Simulation summary

## Ti₂GeO₆ (C222)
PBE+U results
unit cell volume (Z = 2): 353.4 Å³

## Th3P4-type Th₃As₄
r2SCAN+U results
unit cell volume: 705.9 Å³
number of atoms in the cell: 28

## Rb₂LiAlCl₆ (Fm3̄m)
HSE results
unit cell volume (40 atoms): 978.3 Å³

## TiCu₂Al (P4/mmm)
EAM (force field) results
conventional cell volume: 58.30 Å³
number of formula units Z: 1
volume per atom: 14.58 Å³